We ran SevenNet-l3i5 (machine-learned potential) on Al<sub>2</sub>Ba<sub>2</sub>O<sub>5</sub> in C2/m, #12 and found that its energy of formation is -2.83 eV/atom.
When Fe<sub>2</sub>Pd<sub>3</sub>Pt<sub>2</sub> in C2/m, #12 is calculated with HSE06, the calculated band gap is 0.00 eV.
When ScSi<sub>8</sub>Y<sub>7</sub> in C2/m, #12 (close pair) is calculated with PBEsol, the density of states within about 0.4 eV of the Fermi level is 0.543 states/eV per atom and the interaction energy of the pair (negative for attraction) is -0.033 eV.
We ran r2SCAN on the 99Ru Mössbauer effect in GeRuSc<sub>2</sub> in P4/mmm, #123 and found that its isomer shift against Ru metal (Ru) is -0.13 mm/s, its quadrupole coupling (Ru) is 0.49 mm/s, its field gradient Vzz (Ru) is 6.33 ×10²¹ V/m² and its field gradient's asymmetry (Ru) is 0.00.
We ran r2SCAN+rVV10 on Ce<sub>2</sub>Cs<sub>3</sub>S<sub>6</sub>Zr in C2/m, #12 and found that its plasma frequency is 1.36 eV, its rms Fermi velocity is 2.06 ×10⁵ m/s, its resistivity times mean free path is 59.3 ×10⁻¹⁶ Ω m², its lowest plasma frequency is 1.21 eV, its highest plasma frequency is 1.48 eV and its resistivity times mean free path along best axis is 51.4 ×10⁻¹⁶ Ω m².
We ran LDA on a neutral Sn vacancy (V<sub>Sn</sub>) (site 5 of 7) in Si<sub>9</sub>Sn<sub>7</sub> in Cm, #8 (48-atom cell, Si-rich) (remark: doubtful: it includes the strain energy of another functional's geometry) and found that its defect formation energy is 1.14 eV.
When LGSe (LiGaSe<sub>2</sub>) in Pna2<sub>1</sub>, #33 is calculated with r2SCAN shifted to the HSE06 gap, the refractive index at 589 nm (along a) is 2.45, the refractive index at 589 nm (along b) is 2.42 and the refractive index at 589 nm (along c) is 2.45.
We ran r2SCAN on BiPd<sub>14</sub>Pt in Amm2, #38 and found that its calculated band gap with spin-orbit coupling is 0.00 eV.
When O<sub>8</sub>Si<sub>3</sub>Zn<sub>2</sub> in P4<sub>3</sub>32, #212 is calculated with r2SCAN, the bulk modulus is 198 GPa.
We ran r2SCAN on Ca<sub>2</sub>FeGe<sub>3</sub>Ir<sub>4</sub> in P-4m2, #115 and found that its sizes of spin moments (with spin-orbit coupling, Fe) is 3.10 μB.
When Cl<sub>6</sub>Li<sub>2</sub>Re in R-3, #148 is calculated with r2SCAN+rVV10, the layer electron affinity is 5.01 eV, the layer thickness between outermost nuclei is 2.72 Å, the layer strain when freed is 0.0 %, the layer spacing in the crystal is 5.75 Å and the shortest contact between layers is 3.62 Å.
We ran r2SCAN on B<sub>5</sub>LiO<sub>10</sub>Pb<sub>2</sub> in P2<sub>1</sub>/m, #11 and found that its electron Frohlich coupling is 4.59, its electron polaron binding is 180 meV, its electron polaron mass is 2.3 m_e, its hole Frohlich coupling is 8.52 and its mean longitudinal polar phonon is 37 meV.
We ran r2SCAN+rVV10 on full-Heusler AuBiSr<sub>2</sub> and found that its vibrational free energy (50 K) is 11 meV/atom, its vibrational free energy (100 K) is 0.0 meV/atom, its vibrational free energy (200 K) is -38 meV/atom, its vibrational free energy (298 K) is -88 meV/atom, its vibrational free energy (600 K) is -286 meV/atom and its vibrational free energy (1000 K) is -609 meV/atom.
When the SeTe<sub>4</sub>Zn<sub>5</sub>(10-10) surface in P3m1, #156 (Zn<sub>5</sub>Te<sub>3</sub>Se<sub>2</sub>-terminated, with Zn<sub>5</sub>Te<sub>5</sub> beneath, from the bulk band edges) is calculated with r2SCAN+rVV10, the surface electron affinity is 4.24 eV.
We ran PBEsol on Ge<sub>2</sub>HfTa<sub>2</sub>Ti in I4mm, #107 and found that its energy of formation is -0.56 eV/atom.
When Mg<sub>2</sub>O<sub>4</sub>V in I4<sub>1</sub>/amd, #141 is calculated with r2SCAN+U, the bulk modulus is 169 GPa.
We ran r2SCAN on the (110) surface of Nb8V in I4/mmm and found that its surface energy is 2.24 J/m2.
We ran r2SCAN+rVV10 on PuS<sub>6</sub>Tl<sub>3</sub>Y<sub>2</sub> in C2/m, #12 and found that its electron mass (at 3° from a) is 9.0 m_e and its electron mass (along b) is 23 m_e.
When S<sub>2</sub>Te<sub>2</sub>Y<sub>3</sub> in C2/m, #12 is calculated with r2SCAN+rVV10, the states at the Fermi level per eV per atom of its element (Y 4d) is 0.50, the states at the Fermi level per eV per atom of its element (Te 5s) is 0.001, the states at the Fermi level per eV per atom of its element (Te 5p) is 0.058 and the states at the Fermi level per eV per atom of its element (S 3p) is 0.040.
We ran r2SCAN on CoFeGa in I4mm, #107 and found that its calculated band gap is 0.00 eV.
When Br<sub>6</sub>IrPd in C2/m, #12 is calculated with r2SCAN+rVV10, the states at the Fermi level is 0.58 per eV per atom.
We ran HSE06+D3 on cinnabar (HgS) in P3221 (-0.75% biaxial strain in the (11-20) plane) (remark: doubtful: two programs disagree under rev-vdW-DF2) and found that its lattice constant a is 4.259 Å and its longest distance from Hg to its first shell of neighbours is 2.368 Å. Measurements on unstrained HgS (α, cinnabar, P3121) find a = 4.149, c = 9.495 Å.
We ran r2SCAN+rVV10 on TiV2Te6 in P-1 and found that its electrons per atom (filled shells, Ti 3d) is 2.8, its band centre from the Fermi level (filled shells, Ti 3d) is -2.24 eV, its electrons per atom (filled shells, V 3d) is 3.9, its band centre from the Fermi level (filled shells, V 3d) is -1.77 eV, its electrons per atom (filled shells, Te 5s) is 1.9 and its band centre from the Fermi level (filled shells, Te 5s) is -11.08 eV.
We ran r2SCAN on Fe<sub>2</sub>GeLaSi in I4mm, #107 and found that its log moment slope with log volume is 0.69 and its hydrostatic bulk modulus is 103 GPa.
We ran r2SCAN+rVV10 on CdCr<sub>2</sub>Te<sub>3</sub> in I-4m2, #119 and found that its volume is 31.4 Å³/atom.
When C<sub>5</sub>H<sub>3</sub>NO<sub>3</sub>S in Pna2<sub>1</sub>, #33 is calculated with r2SCAN+rVV10, the quadrupole coupling size (S) is 27.2 MHz and the highest NQR line (S) is 14.2 MHz.
We ran r2SCAN on BLaNi<sub>4</sub> in P6/mmm, #191 and found that its percent change of axes for 1 percent of volume (a) is 0.34 and its percent change of axes for 1 percent of volume (c) is 0.31.
We ran r2SCAN+rVV10 on I<sub>8</sub>LiSc<sub>3</sub> in R-3m, #166 and found that its field gradient Vzz (Li) is -0.01 ×10²¹ V/m², its field gradient Vzz (Sc) is -0.82 ×10²¹ V/m², its field gradient's asymmetry (Sc) is 0.35, its quadrupole coupling size (Sc) is 4.36 MHz and its highest NQR line (Sc) is 0.923 MHz.
When CuCNO in P63mc is calculated with r2SCAN (remark: without LO-TO splitting), the top optical phonon is 2409 cm-1.
We ran r2SCAN+U on the BiCoO<sub>6</sub>Se(10-12) surface in P-31c, #163 (terminated by 3 O, with O beneath, from the bulk band edges) and found that its surface electron affinity is 5.03 eV.
When NaPaSe2S in Cmcm is calculated with r2SCAN+rVV10, the electron mass (along a) is 4.1 m_e, the electron mass (along b) is 24 m_e and the electron mass (along c) is 31 m_e.
When Al5In3Sb4As4 in Cm is calculated with r2SCAN, the volume is 28.8 Å³/atom.